DFT results

## TaTi3Mo4 (Pmmm)
HSE12s results
cell volume: 126.2 Å³
number of atoms in the cell: 8

## strontium yttrium beryllium oxide SrY2BeO5 (I4/mcm)
GGA-PBE results
cell volume (36 atoms): 430.9 Å³

## Au-Cu compound AuCu (P-6m2)
GGA-PBE results
cell volume: 30.68 Å³
number of formula units Z: 1

## La-Ni-Zn compound La2NiZn (Amm2)
OFR2 results
cell volume: 197.0 Å³
number of formula units Z: 2

## strontium tin bismuth phosphide Sr2SnBiP2 (P4mm)
MACE-MPA-0 (machine-learned potential) results
cell volume (6 atoms): 181.4 Å³

## W-Ni compound WNi4 (I4/m)
SevenNet-0 (machine-learned potential) results
cell volume (Z = 2): 117.1 Å³

## manganese nickel silver antimonide Mn2NiAgSb2 (R3m)
PET-OMat-S (machine-learned potential) results
cell volume (hexagonal axes): 355.8 Å³
number of atoms in the cell: 18
volume per atom: 19.77 Å³

## HfZrC2 (P4/mmm)
GGA-PBEsol results
cell volume: 49.88 Å³
number of formula units Z: 1
volume per atom: 12.47 Å³